DFT results

According to PBEsol, Ca3Sr3GeO8 in C2/m has a unit cell volume of 453.9 Å³ and a number of atoms in the cell of 30.
At the MACE-MPA-0 (machine-learned potential) level, Pd6GeSi2 in P-6 shows a unit cell volume of 133.1 Å³ and a number of formula units Z of 1.
According to r2SCAN+D3(BJ), γ′-gallium monoselenide in R-3m has a unit cell volume (hexagonal axes, 12 atoms) of 294.8 Å³.
According to WC, Ga4P3Sb in Amm2 has a unit cell volume of 359.2 Å³ and a number of formula units Z of 2.
At the r2SCAN level, Al2ZnLaGe in I4mm shows a unit cell volume (Z = 2) of 198.9 Å³.
According to PBEsol, MgZrN2 in P3m1 has a unit cell volume of 50.22 Å³ and a number of formula units Z of 1.
According to r2SCAN+rVV10, Pd4Si in Cmmm has a unit cell volume (10 atoms) of 149.8 Å³.
According to PET-MAD-S 1.6 (machine-learned potential), wurtzite aluminium arsenide has a unit cell volume of 91.81 Å³, a number of atoms in the cell of 4 and a volume per atom of 22.95 Å³.
At the MACE-MPA-0 (machine-learned potential) level, CdEr in Pm-3m shows a unit cell volume (2 atoms) of 51.27 Å³.
At the r2SCAN level, Ga2PdEu in Cmcm shows a unit cell volume (16 atoms) of 324.5 Å³.
At the LDA level, columbium in Fd-3m shows a unit cell volume (24 atoms) of 437.0 Å³ and a volume per atom of 18.21 Å³.
According to SevenNet-0 (machine-learned potential), antifluorite dimagnesium plumbide has a unit cell volume (12 atoms) of 332.0 Å³.
According to MACE-MPA-0 (machine-learned potential), Sc4Cu5Ag in Amm2 has a unit cell volume of 333.8 Å³ and a number of formula units Z of 2.
At the r2SCAN+rVV10 level, Mg2Sb4SiI8 in P3m1 shows a unit cell volume of 1119 Å³ and a number of atoms in the cell of 30.
According to PET-OMat-S (machine-learned potential), AlPdCaGe in R3m has a unit cell volume (hexagonal axes, Z = 3) of 254.3 Å³.
According to MACE-MPA-0 (machine-learned potential), Ga2Au2MgBa in P-3m1 has a unit cell volume (6 atoms) of 139.0 Å³.